DFT results

r²SCAN run on AgIn2SbO6 (R3) finished: highest electromechanical coupling k² in the thickness-shear mode = 1.2 %, highest transverse thin-film piezoelectric coefficient e31,f = 0.48 C/m², maximum harvesting FOM (e31,f)²/(ε_0ε_r) = 2.4 GPa
r²SCAN+U and HSE06 run on SrCaMnGaO5 (C2) finished: highest electromechanical coupling k² in the thickness-shear mode = 3.9 %, highest transverse thin-film piezoelectric coefficient e31,f = 0.78 C/m², maximum harvesting FOM (e31,f)²/(ε_0ε_r) = 4.4 GPa